DFT results

Ga2ZnPd2Y (P-3m1, No. 164) was studied in mBEEF, where its density of states within about 0.2 eV of the Fermi level equals 0.417 states/eV per atom. Within DFT (PBEsol), NiCo6In (P4/mmm) is found to have a density of states within about 0.2 eV of the Fermi level of 1.474 states/eV per atom, a spin polarisation near the Fermi level of -71.93 %, a largest spin moment on one atom of 1.694 μB, a magnetocrystalline anisotropy (positive for an easy axis) of 0.017 meV/atom, a magnetocrystalline anisotropy per volume (positive for an easy axis) of 0.235 MJ/m³ and an orbital moment of the most magnetic element of 0.079 μB. Within DFT (r2SCAN), cubic NiLaO3 is found to have a density of states within about 0.2 eV of the Fermi level of 0.231 states/eV per atom and an energy relative to the R-3c structure of 12.60 meV/atom. Within DFT (PBEsol), In3Ga (I4/mmm) is found to have a density of states within about 0.2 eV of the Fermi level of 0.435 states/eV per atom, a Drude plasma energy (mean over directions) of 10.24 eV, a Drude plasma energy (in the basal plane) of 10.26 eV, a Drude plasma energy (along c) of 10.21 eV, a resistivity times mean free path, ρλ (mean over directions) of 7.260 10⁻¹⁶ Ω m² and a resistivity times mean free path, ρλ (in the basal plane) of 7.282 10⁻¹⁶ Ω m². A (001) surface slab of Rh3Zr2Hf (~15 Å thick, indexed on the ordered crystal's axes, outermost Rh replaced by Ni) was studied in hybrid DFT (HSE06), where its density of states within about 0.2 eV of the Fermi level equals 0.410 states/eV per atom. Within DFT-LDA, BiSbS3 (C2/m, No. 12) is found to have a density of states within about 0.2 eV of the Fermi level of 0.219 states/eV per atom. Within optB88-vdW, HfCu2P2 (P-3m1, No. 164) is found to have a density of states within about 0.2 eV of the Fermi level of 0.124 states/eV per atom. Within hybrid DFT (HSE06), the (100) In2Cu2Sb surface (C2/m, No. 12) (t_film = 12.8 Å) is found to have a density of states within about 0.2 eV of the Fermi level of 0.367 states/eV per atom.